- HfIr₃ (100)/PbSe (100): r2SCAN+rVV10 (remark: this method failed a lab check: work of separation) separation work 2.33 J/m2
- Ti₂AlN (0001)/LiTa₃O₈ (110): r2SCAN+rVV10 (remark: this method failed a lab check: work of separation) separation work 2.66 J/m2
- R-3m Ba3V2O8(0001) on R-3c Al2O3(0001): r2SCAN+rVV10 separation work 1.71 J/m2, shortest interfacial contact distance 1.83 Å, dipole potential step across the interface -2.48 eV
- bilayer Sb4Te3Se3: r2SCAN+rVV10 (remark: this method failed a lab check: work of separation) interfacial work of separation 0.306 J/m2
- tetragonal HfO₂ (001)/ZnSe (100): r2SCAN+rVV10 separation work 0.45 J/m2, shortest interfacial contact distance 2.04 Å, dipole potential step across the interface -0.44 eV
- YCu₅ (112̄1)/MoP (101̄1): r2SCAN+rVV10 separation work 3.48 J/m2, shortest interfacial contact distance 2.33 Å, contact potential difference Φ(film) − Φ(substrate) -0.40 eV
- VNi₃ (001)/MoSi₂ (001), lattice match 2: r2SCAN+rVV10 separation work 4.79 J/m2, shortest interfacial contact distance 2.18 Å, contact potential difference Φ(film) − Φ(substrate) 0.229 eV
- TiAl (101)/SrMg₂As₂ (0001): r2SCAN+rVV10 (remark: this method failed a lab check: work of separation) separation work 1.27 J/m2
- Cu₂O (110)/LuNiSb (110): r2SCAN+rVV10 separation work 2.45 J/m2, shortest interfacial contact distance 2.11 Å, dipole potential step across the interface -0.142 eV
- LaRh₂ (100)/Cu₂ZnSnS₄ (100): r2SCAN+rVV10 (remark: this method failed a lab check: work of separation) separation work 2.75 J/m2
- Bi₂Se₃O₁₀ (111̄)/AgAlTe₂ (110): r2SCAN+rVV10 separation work 0.52 J/m2, shortest interfacial contact distance 1.79 Å
- AlF₃ (011̄2)/RuP₂ (010): r2SCAN+rVV10 separation work 0.88 J/m2, shortest interfacial contact distance 2.20 Å, dipole potential step across the interface 1.39 eV
- MgWO₄ (010)/Li₂S (111): r2SCAN+rVV10 separation work 0.415 J/m2, shortest interfacial contact distance 2.01 Å, dipole potential step across the interface 0.181 eV
- CaMg₂As₂ (0001)/LuNbO₄ (010): r2SCAN+rVV10 separation work 0.66 J/m2, shortest interfacial contact distance 2.10 Å, dipole potential step across the interface -0.29 eV
- Na (110)/TmTl (110): r2SCAN+rVV10 separation work 0.882 J/m2, shortest interfacial contact distance 3.17 Å, contact potential difference Φ(film) − Φ(substrate) -0.957 eV
- Ta₃AlC₂ (0001)/NbB (010): r2SCAN+rVV10 separation work 4.73 J/m2, shortest interfacial contact distance 2.70 Å, contact potential difference Φ(film) − Φ(substrate) 0.96 eV